tetragonal RaIF in #129 by r²SCAN+rVV10 -> electron mass (in the ab plane) 0.37 m_e, electron mass (along c) 0.93 m_e
monoclinic AgBi2S3Cl in #11 by DFT (r2SCAN) -> electron mass (along b) 0.21 m_e, electron mass (at 7° from [10−1]) 0.40 m_e, electron mass (at 11° from [101]) 0.59 m_e